DFT results

Compound; Symmetry; Method; Result
FrSnS3; P-1; r²SCAN+rVV10 shifted to the HSE06 gap; "refractive index at 589 nm for light polarized at 5° to b 2.15; real part of the refractive index at 589 nm with the electric field 25° off the a axis 2.37; refractive index at 50° from [001] at a wavelength of 589 nm 2.45"
Pu2InNaCl8; P2/m; r²SCAN+rVV10 shifted to the HSE06 gap; "real part of the refractive index at 589 nm with the electric field 38° off the a axis 1.81; n (E ∥ b, λ = 589 nm) 1.86; refractive index at 42° from [001] at a wavelength of 589 nm 1.87"
C8H8Cl2CoN4; I4122; r²SCAN+rVV10 shifted to the HSE06 gap; "refractive index at 589 nm (E ⊥ c) 1.76; refractive index along the c axis at 589 nm 1.78"
RuSr2SbO6; P21/c; r²SCAN shifted to the HSE06 gap; "refractive index along the c axis at 589 nm 2.28; n(589 nm) for E ⊥ bc 2.68; n (E ∥ b, λ = 589 nm) 3.03"
FeBaTeO6; P312; r²SCAN+U shifted to the HSE06 gap; "refractive index at 589 nm (E ⊥ c) 2.14; refractive index along the c axis at 589 nm 2.01"
Sc2KF7; Cmmm; r²SCAN shifted to the HSE06 gap; "index of refraction for a-polarized light (589 nm) 1.50; n (E ∥ b, λ = 589 nm) 1.49; refractive index along the c axis at 589 nm 1.48"
HgCeRbTe3; Cmcm; r²SCAN+rVV10 shifted to the HSE06 gap; "index of refraction for a-polarized light (589 nm) 2.83; n (E ∥ b, λ = 589 nm) 2.68; refractive index along the c axis at 589 nm 2.89"
Mn2GaCrO6; P1; r²SCAN+U shifted to the HSE06 gap; "refractive index at 589 nm for light polarized at 33° to b 2.32; refractive index at 29° from [001] at a wavelength of 589 nm 2.58; real part of the refractive index at 589 nm with the electric field 9° off the a axis 2.72"
Ag2ErHoSe4; Cmm2; r²SCAN shifted to the HSE06 gap; "index of refraction for a-polarized light (589 nm) 3.07; n (E ∥ b, λ = 589 nm) 3.07; refractive index along the c axis at 589 nm 3.03"
SnTiMnO6; P42nm; r²SCAN+U shifted to the HSE06 gap; "refractive index at 589 nm (E ⊥ c) 2.44; refractive index along the c axis at 589 nm 2.57"
BaHg(SeO4)2; R-3; r²SCAN shifted to the HSE06 gap; "refractive index at 589 nm (E ⊥ c) 1.88; refractive index along the c axis at 589 nm 1.85"
MnTi5P6O24; P1; r²SCAN+U shifted to the HSE06 gap; "real part of the refractive index at 589 nm with the electric field 35° off the a axis 1.48; real part of the refractive index at 589 nm with the electric field 56° off the a axis 1.87; refractive index at 53° from [001] at a wavelength of 589 nm 1.89"
NiPr2BaO5; Immm; r²SCAN+U shifted to the HSE06 gap; "index of refraction for a-polarized light (589 nm) 2.10; n (E ∥ b, λ = 589 nm) 2.08; refractive index along the c axis at 589 nm 2.13"
C15H14CuIN6O2; P-1; r²SCAN+rVV10 shifted to the HSE06 gap; "refractive index at 28° from [001] at a wavelength of 589 nm 1.71; refractive index at 589 nm for light polarized at 17° to b 2.00; real part of the refractive index at 589 nm with the electric field 58° off the a axis 2.05"
MgMnSc2O6; R-3; r²SCAN+U shifted to the HSE06 gap; "refractive index at 589 nm (E ⊥ c) 2.19; refractive index along the c axis at 589 nm 2.20"
bismuth monochloride (BiCl); C2/m; r²SCAN+rVV10 shifted to the HSE06 gap; "refractive index at 589 nm for light polarized almost perpendicular to the bc plane 2.77; n (E ∥ b, λ = 589 nm) 3.02; refractive index at 4° from [001] at a wavelength of 589 nm 4.26"
Cu3Mo2O10H2; P-1; r²SCAN shifted to the HSE06 gap; "refractive index at 589 nm for light polarized at 41° to b 1.96; real part of the refractive index at 589 nm with the electric field 33° off the a axis 2.00; refractive index at 35° from [001] at a wavelength of 589 nm 2.05"
Pb3RaSe4; Cmmm; r²SCAN+rVV10 shifted to the HSE06 gap; "index of refraction for a-polarized light (589 nm) 4.38; n (E ∥ b, λ = 589 nm) 4.46; refractive index along the c axis at 589 nm 4.41"
PbMgIn2Br6; R3; r²SCAN shifted to the HSE06 gap + SOC; "refractive index at 589 nm (E ⊥ c) 2.31; refractive index along the c axis at 589 nm 2.23"
HgK2Rb2Sb2; R-3m; r²SCAN+rVV10 shifted to the HSE06 gap; "refractive index at 589 nm (E ⊥ c) 2.58; refractive index along the c axis at 589 nm 4.31"
HgWO4; C2/c; r²SCAN shifted to the HSE06 gap; "n (E ∥ b, λ = 589 nm) 2.14; refractive index along the c axis at 589 nm 2.15; n(589 nm) for E ⊥ bc 2.41"
UBa2Cs3S6; C2/m; r²SCAN+rVV10 shifted to the HSE06 gap; "RI (λ = 589 nm, ⊥ ab plane) 2.10; n (E ∥ b, λ = 589 nm) 2.15; index of refraction for a-polarized light (589 nm) 2.15"
TiLiF5; Immm; r²SCAN shifted to the HSE06 gap; "index of refraction for a-polarized light (589 nm) 1.47; n (E ∥ b, λ = 589 nm) 1.59; refractive index along the c axis at 589 nm 1.58"
Sn4Au4Hf3; I-42m; r²SCAN shifted to the HSE06 gap; "refractive index at 589 nm (E ⊥ c) 5.65; refractive index along the c axis at 589 nm 6.09"
BiNa2K4Sb; P-6m2; r²SCAN shifted to the HSE06 gap + SOC; "refractive index at 589 nm (E ⊥ c) 3.06; refractive index along the c axis at 589 nm 2.93"
BaSr2CrO5; I4/mcm; r²SCAN+U shifted to the HSE06 gap; "refractive index at 589 nm (E ⊥ c) 1.95; refractive index along the c axis at 589 nm 2.04"
Rb3SrPb2F9; P-3m1; r²SCAN shifted to the HSE06 gap + SOC; "refractive index at 589 nm (E ⊥ c) 1.59; refractive index along the c axis at 589 nm 1.60"
C4H6CoO6; P21/c; r²SCAN+U+rVV10 shifted to the HSE06 gap; "real part of the refractive index at 589 nm with the electric field 4° off the a axis 1.64; n (E ∥ b, λ = 589 nm) 1.64; 589 nm index of refraction with vibration direction nearly normal to (001) 1.69"
Ba3AgUS6; R-3c; r²SCAN+rVV10 shifted to the HSE06 gap; "refractive index at 589 nm (E ⊥ c) 2.51; refractive index along the c axis at 589 nm 2.60"
PdBa4P2; I-42d; r²SCAN+rVV10 shifted to the HSE06 gap; "refractive index at 589 nm (E ⊥ c) 4.22; refractive index along the c axis at 589 nm 3.60"
C12H19BO4; P-1; r²SCAN+rVV10 shifted to the HSE06 gap; "real part of the refractive index at 589 nm with the electric field 31° off the a axis 1.53; refractive index at 589 nm for light polarized at 44° to b 1.74; refractive index at 39° from [001] at a wavelength of 589 nm 1.83"
FrSiH3; Pnma; r²SCAN shifted to the HSE06 gap; "index of refraction for a-polarized light (589 nm) 1.94; n (E ∥ b, λ = 589 nm) 1.98; refractive index along the c axis at 589 nm 1.97"